DFT results

Formula & Space group & System & Theory & Result \\
\hline
InAlWO6 & P-31c & -2.4% biaxial strain in the (11-20) plane & DFT-PBEsol & total energy per atom referenced to zero strain 12.91 meV/atom; avg. in-plane stress (+ = tension) -7.690 GPa \\
YIr$_3$P & I4mm & - & DFT-r2SCAN & mean net atomic charge of Y from Bader analysis 1.84 e; mean net atomic charge of Ir from Bader analysis -0.62 e; mean net atomic charge of P from Bader analysis 0.03 e \\
GaGeSe & R-3m & holes & HSE06 with spin–orbit coupling & Seebeck coefficient S at T = 600 K and doping concentration 1e+18 cm⁻³ 537 uV/K; Seebeck coefficient S at T = 600 K and doping concentration 1e+19 cm⁻³ 341 uV/K; Seebeck coefficient S at T = 600 K and doping concentration 1e+20 cm⁻³ 161 uV/K; Seebeck coefficient S at T = 600 K and doping concentration 1e+21 cm⁻³ 56 uV/K \\
Ni$_2$CuGa & P4/mmm & - & DFT-r2SCAN & hyperbolic window width 0.00 eV; interband ε$_2$ averaged over 800–2500 nm 56 \\